GGA-PBEsol run on W3MoCu2Ga10 (P4/mmm) finished: ΔHf = 0.0 eV per atom
r²SCAN run on IrAl6Si2 (#189), (10-10) slab, d_slab = 5.8 Å finished: workfunction = 4.1 eV
PBEsol + spin-orbit coupling run on La3NiPt2In3 (P-62m) finished: temperature coefficient of resistivity at room temperature = 0.35 % per K, 77 K resistivity = 15 micro-ohm cm, lowest 8 nm nanowire resistivity among the three axes at room temperature = 57 micro-ohm cm, current-weighted MFP at room temperature = 3.2 nm, Drude relaxation time at room temperature = 7.2 fs, electron thermal conductivity ke at room temperature (WF law) = 9.7 W/m·K
r2SCAN + spin-orbit coupling run on ScRhF6 (#148), p-type transport (remark: The holes are so heavy that they may hop rather than move in bands, which the calculation assumes) finished: maximum power factor divided by relaxation time at room temperature = 6.6 ×10¹⁰ W/(m K² s), maximum power factor divided by relaxation time at 600 K = 6.1 ×10¹⁰ W/(m K² s), maximum power factor divided by relaxation time at 900 K = 6.0 ×10¹⁰ W/(m K² s)
r²SCAN run on YFe5B2 (#123) finished: ΔHf = 0.1 eV per atom
r2SCAN and r2SCAN+rVV10 run on Sr3Ca3As4P2 (#189) (remark: signs depend on the cell's orientation) finished: linear electro-optic coefficient r11 = -0.31 pm/V
r²SCAN run on Ru2B3 (#194), +2% equibiaxial strain in (11-20) finished: unit cell dimension a = 2.944 Å, length of lattice vector c = 13.03 Å, theoretical density = 8.099 g cm⁻³, ⟨dNN⟩ = 2.066 Å, minimum distance from Ru to its nearest neighbors = 2.201 Å, d_max from Ru to its first coordination shell = 2.230 Å; vs experiment: unstrained Ru2B3 (hexagonal, P63/mmc): a = 2.905, c = 12.81 Å, density 8.32 g/cm³ (theoretical density from lattice)
r2SCAN+rVV10 run on K4SrCl6 (#167) finished: energy spacing of the two uppermost valence bands = 0.00 eV
r²SCAN run on MnPt2Zn (#123) finished: interband ε2 at 0.5 eV = 69, interband ε2 at 0.75 eV = 42, interband ε2 at 1 eV = 35, interband ε2 at 1.25 eV = 25, interband ε2 at 1.5 eV = 21, interband ε2 at 2 eV = 20
r²SCAN run on Pd2Al (#62), (210) slab, outermost layer PdAl, subsurface Pd finished: surface energy per unit area = 1.6 J/m^2
r²SCAN run on HfZrTiIn (#129) (remark: With all its spins parallel, the crystal lies 5.0 meV per spin above this order in r2SCAN, which is far less than in the model. So its spins don't follow the model, and none of these values can be relied on) finished: mean atomic spin moment of titanium including its induced spin density = 0.66 μ_B
HSE run on TaPd2Al (P4/mmm), +2% biaxial strain in the (001) plane finished: lowest optical phonon frequency at Γ (imaginary shown as negative) = 115.6 cm-1
r²SCAN run on Si5O(PO4)6 (R-3), self-trapped electron finished: polaron self-trapping energy = 1.28 eV, trap level below the conduction band edge = 4.64 eV, lattice deformation energy = 3.36 eV
r²SCAN run on FePd3 (#139) finished: bulk modulus divided by modulus of rigidity = 2.74, compressional wave velocity = 5.05 km/s, shear wave velocity = 2.50 km/s, Debye sound velocity vD = 2.81 km/s, ΘD = 344 K, lower limit of lattice thermal conductivity = 0.95 W/m·K
r²SCAN run on CuAu4Al2 (R-3m) finished: interband ε2 at 3 eV = 10, interband ε2 at 5 eV = 4.0
PET-OMat-S (machine-learned potential) run on NiIn2SnBi (#156) finished: lowest optical phonon frequency at Γ (imaginary shown as negative) = 49.69 cm-1